Calculated properties

| Compound | Symmetry | Theory | Remark | Total magnetic moment per formula unit [μB] |
|---|---|---|---|---|
| CuPdCo8Ni | Cm | DFT-HSE06 | doubtful: it relaxed to a cell whose proportions differ from the given one's by over 8%; another spin order may be lower | 17.23 |